DFT results

Task: estimate the r2SCAN shifted to the HSE06 gap result for MgBa2B6O12 (space group No. 148).
Answer: direct absorption onset at α = 1 μm⁻¹ 7.66 eV, calculated absorption onset energy minus bandgap 0.47 eV, direct absorption onset at α = 10 μm⁻¹ 8.23 eV, direct absorption coefficient at 589 nm 0.00 per μm and η_max of an ideal 0.5 μm thick solar cell (direct transitions only) 0.0 %

Task: estimate the r2SCAN+rVV10 shifted to the HSE06 gap result for PaPO4F2 (space group No. 59).
Answer: direct absorption onset at α = 1 μm⁻¹ 5.53 eV, calculated absorption onset energy minus bandgap 0.32 eV, direct absorption onset at α = 10 μm⁻¹ 5.63 eV, direct absorption coefficient at 589 nm 0.00 per μm and η_max of an ideal 0.5 μm thick solar cell (direct transitions only) 0.0 %

Q: What does r2SCAN+rVV10 shifted to the HSE06 gap give for C12H14N6O (space group No. 9)?
A: The direct absorption onset at α = 1 μm⁻¹ is 5.74 eV, the calculated absorption onset energy minus bandgap is 0.00 eV, the direct absorption onset at α = 10 μm⁻¹ is 5.94 eV, the direct absorption coefficient at 589 nm is 0.00 per μm and the η_max of an ideal 0.5 μm thick solar cell (direct transitions only) is 0.0 %.

Task: estimate the r2SCAN shifted to the HSE06 gap result for Hg2KCs3F8 (space group No. 164).
Answer: direct absorption onset at α = 1 μm⁻¹ 4.86 eV, calculated absorption onset energy minus bandgap 0.08 eV, direct absorption onset at α = 10 μm⁻¹ 5.57 eV, direct absorption coefficient at 589 nm 0.00 per μm and η_max of an ideal 0.5 μm thick solar cell (direct transitions only) 0.0 %